Simulation summary

Compound, Symmetry, Functional, Remark, Result
Heusler Co2GaNb, -, WC, -, net moment 2.00 μB/formula unit
AgBCo2O4, "I-42m, #121", LAK, not the ground state, net magnetic moment per f.u. 6.00 μ_B
Cd3Se4Tl2, "Ibam, #72", r²SCAN+rVV10, -, magnetic moment 0.00 μB per formula unit
GdHO2, "P212121, #19", DFT (r2SCAN), -, magnetic moment 0.00 μB per formula unit
FeKO6Ta2, "Fm-3m, #225", MS2, not the ground state, total magnetic moment per formula unit 3.19 μB
B2GeO6Tl2, "R-3, #148", r²SCAN+rVV10, -, net moment 0.00 μB/formula unit
BaO4W, "I-42m, #121", DFT-PBE, -, magnetic moment per formula unit 0.00 μB
FePrSi, "P4/nmm, #129", PBEsol+SOC, other calculations of this phase find no net moment, total spin moment 1.85 μB/formula unit
CoNiP2, "Pmc21, #26", DFT (r2SCAN), -, total magnetic moment per formula unit 0.00 μB
Cu7Ag, Pmmm, BEEF-vdW, -, magnetic moment per formula unit 0.00 μB
Pu2SSe, "P4/mmm, #123", rMS-RPBEl, another spin order may be lower, magnetic moment 11.63 μB per formula unit
Mo2O11V2, "R-3m, #166", r²SCAN+rVV10, -, magnetic moment 0.00 μB per formula unit
Al9Rh4Sc11, "Cmmm, #65", DFT (r2SCAN), -, magnetic moment 0.00 μB per formula unit
LaFe, R-3m, DFT-PBEsol, other calculations of this phase find no net moment, net magnetic moment 1.17 μB per formula unit
Mg2Se4W, "P21/c, #14", r²SCAN+rVV10, -, net magnetic moment 0.00 μB/formula unit
LiNi3O4, "Cmmm, #65", hybrid DFT (HSE06), the magnetic order is undecided, magnetic moment 1.00 μB per formula unit
AuCsSi, "Immm, #71", DFT (r2SCAN), -, magnetic moment 0.00 μB/formula unit
K2NiF4-type F4Rb2Zn, -, r²SCAN+rVV10, -, magnetic moment per formula unit 0.00 μB
Co2NbZn, "Fm-3m, #225", DFT-PBEsol, other calculations of this phase find no net moment, magnetic moment per formula unit 0.96 μB
Ca2Ni3O8, "P4332, #212", r²SCAN+U+rVV10, -, total spin moment 0.00 μB per formula unit
Ca6MgNiPt, "Immm, #71", DFT (r2SCAN), -, total spin moment 0.00 μB per formula unit
Cr2CuO6Sn, "R3, #146", TPSS, "doubtful: the cells may be in different spin or electronic states, so their differences needn't come from the stated change; another spin order may be lower", total magnetic moment 6.09 μB per formula unit
Y4GaN5, R-3m, DFT (r2SCAN), -, magnetic moment per formula unit 0.00 μB
Co2ReSi7, "Cmcm, #63", DFT-PBE, -, net magnetic moment per f.u. 0.00 μ_B